Calculated properties

formula	symmetry	method	calculated electronic band gap [eV]
In3SiO6	R-3	DFT (r2SCAN)	0.00